Calculated properties

As measured, AgFeS2 (I-42d) has a density of 4.53 g/cm³ (chalcopyrite). With r2SCAN meta-GGA, we obtain for chalcopyrite-type silver iron sulfide a density of 4.55 g/cm³, an energy above competing phases of -30 meV/atom and a cohesive energy of 3.80 eV/atom.
Calculations on Ge3 Mo3 Ti2 [#42] with r2SCAN+rVV10 yield a volume of 15 Å³ per atom.
With HSE06+D3, we obtain for GaTaTe4 [Cmc21] a calculated band gap of 0.0 eV.
Calculations on Lu1 N2 V1 [#194] with r2SCAN meta-GGA yield a volume of 11 Å³ per atom.